InAlP2 (I-42d), interstitial H, in the growth that favours it most / r2SCAN with HSE06 band edges / formation energy ΔEf with the Fermi level at the center of the bandgap: 1.88 eV
zinc-blende InAs (F-43m), Moᵢ center, under the most favorable growth conditions for the defect / r2SCAN+rVV10 with HSE06 band edges (remark: further charges may be stable) / formation energy ΔEf with the Fermi level at the center of the bandgap: 3.12 eV
C40 CrSi2 (P6222), B on Si's site, in the growth that favours it most / r2SCAN with HSE06 band edges (remark: further charges may be stable) / formation energy ΔEf with the Fermi level at the center of the bandgap: 0.95 eV
GaAl4Sb5 (Imm2), Al on Ga's site, in the growth that favours it most / r2SCAN+rVV10 with HSE06 band edges / formation energy ΔEf with the Fermi level at the center of the bandgap: -0.01 eV
2H-WS2 (P63/mmc), Ti on W's site, in the growth that favours it most / r2SCAN+rVV10 with HSE06 band edges / formation energy ΔEf with the Fermi level at the center of the bandgap: 0.52 eV
Ca₁₁Al₁₄O₃₂ (C2), Sm(Ca) center, growth environment most conducive to this defect, lattice site 4c (0.13, 0.36, 0.39) / r2SCAN with HSE06 band edges / formation energy ΔEf with the Fermi level at the center of the bandgap: -1.24 eV
BiSnBS4 (P21), Si on B's site, in the growth that favours it most / r2SCAN+rVV10 with HSE06 band edges / formation energy ΔEf with the Fermi level at the center of the bandgap: 0.84 eV
ordered Ga₀.₅Al₀.₅Te (P-6m2), V(Te) center, 2i, frac. coords. 2/3 1/3 0.14, growth conditions minimizing the defect's E_form / r2SCAN+rVV10 with HSE06 band edges (remark: further charges may be stable) / formation energy ΔEf with the Fermi level at the center of the bandgap: 1.91 eV
monoclinic WO3 (P21/c), interstitial O, in the growth that favours it most / r2SCAN with HSE06 band edges (remark: further charges may be stable) / formation energy ΔEf with the Fermi level at the center of the bandgap: 2.47 eV
BiIn3Te6 (P21/m), Bi on In's site, site 2e at 0.85 0.25 0.31, in the growth that favours it most / r2SCAN+rVV10 with HSE06 band edges (remark: further charges may be stable) / formation energy ΔEf with the Fermi level at the center of the bandgap: 0.00 eV
ZnInGaO₄ (R3m), Fe(Ga) center, under the most favorable growth conditions for the defect / r2SCAN with HSE06 band edges / formation energy ΔEf with the Fermi level at the center of the bandgap: 0.09 eV
MgHgSn2P4 (I-4), Mg on Hg's site, in the growth that favours it most / r2SCAN+rVV10 with HSE06 band edges (remark: Its formation energy is below zero at every Fermi level, so either the crystal takes up this defect in bulk, or a competing phase that would limit it isn't listed) / formation energy ΔEf with the Fermi level at the center of the bandgap: -0.38 eV